Q: What does DFT (PBEsol) give for vacancy-ordered double perovskite cesium hexachlorotellurate(IV)?
A: The unit-cell volume (Z = 4) is 1134 Å³.

Task: estimate the r2SCAN meta-GGA result for NbFeGe (#189).
Answer: unit-cell volume (9 atoms) 131.8 Å³

Task: estimate the HSE06 hybrid DFT result for lead(II) zirconate (#167).
Answer: unit-cell volume (hexagonal axes, Z = 6) 422.4 Å³

Q: What does MACE-MPA-0 (machine-learned potential) give for Sr2BaBN3 (#123)?
A: The unit-cell volume (Z = 1) is 134.4 Å³.

Q: What does DFT-LDA give for stannous sulfide (#11)?
A: The unit-cell volume is 89.39 Å³, the number of atoms in the cell is 4 and the volume per atom is 22.35 Å³.

Task: estimate the r2SCAN+U result for Ba2La4CuPtO10 (Cmmm).
Answer: unit-cell volume (Z = 2) 558.7 Å³

Task: estimate the r2SCAN meta-GGA result for CoGaSn (Ima2).
Answer: unit-cell volume 191.6 Å³ and number of formula units Z 4

Task: estimate the HSEsol result for Mg3Ta2NbPt6 (#65).
Answer: unit-cell volume (24 atoms) 370.0 Å³ and volume per atom 15.42 Å³

Q: What does HSE06 hybrid DFT give for Ti6CuP2 (#189)?
A: The unit-cell volume is 133.0 Å³, the number of formula units Z is 1 and the volume per atom is 14.78 Å³.

Q: What does PET-OMat-S (machine-learned potential) give for In3AlP3As (#6)?
A: The unit-cell volume is 205.0 Å³ and the number of atoms in the cell is 8.

Q: What does DFT (PBE) give for wurtzite AlAs (P63mc)?
A: The unit-cell volume is 94.19 Å³, the number of formula units Z is 2 and the volume per atom is 23.55 Å³.

Q: What does HSE06 hybrid DFT give for Sr2PbS4 (#11)?
A: The unit-cell volume is 394.9 Å³ and the number of atoms in the cell is 14.

Task: estimate the SevenNet-l3i5+D3(BJ) (machine-learned potential) result for Ba2SrTi3O9 (P4mm).
Answer: unit-cell volume 190.8 Å³, number of formula units Z 1 and volume per atom 12.72 Å³

Q: What does DFT-LDA give for zinc-blende HgSe (F-43m)?
A: The unit-cell volume (8 atoms) is 223.5 Å³.

Q: What does DFT-LDA give for Cd2Si2AsSb3 (#5)?
A: The unit-cell volume is 440.3 Å³ and the number of formula units Z is 2.

Task: estimate the r2SCAN meta-GGA result for LuB3 (#65).
Answer: unit-cell volume (Z = 8) 317.1 Å³

Q: What does r2SCAN+U give for LiCr(TeO3)2 (#143)?
A: The unit-cell volume is 137.5 Å³, the number of formula units Z is 1 and the volume per atom is 13.75 Å³.

Q: What does r2SCAN+rVV10 give for rock-salt magnesium monosulfide (#225)?
A: The unit-cell volume (8 atoms) is 139.8 Å³.

Q: What does r2SCAN meta-GGA give for CaZn7O8 (#156)?
A: The unit-cell volume (Z = 1) is 198.2 Å³ and the volume per atom is 12.39 Å³.

Q: What does r2SCANh give for yttrium molybdate (#32)?
A: The unit-cell volume (68 atoms) is 1126 Å³.

Task: estimate the PET-OMat-S (machine-learned potential) result for W2HfTiSi2Ge6 (#5).
Answer: unit-cell volume 376.5 Å³, number of formula units Z 2 and volume per atom 15.69 Å³

Task: estimate the MACE-MPA-0 (machine-learned potential) result for Y2InBN4 (#8).
Answer: unit-cell volume 288.6 Å³ and number of formula units Z 2

Task: estimate the DFT-LDA result for CdCl2-type nickelous chloride (#166).
Answer: unit-cell volume (hexagonal axes, 9 atoms) 162.3 Å³

Task: estimate the SevenNet-0 (machine-learned potential) result for Y2ZnSi (#123).
Answer: unit-cell volume 87.77 Å³ and number of formula units Z 1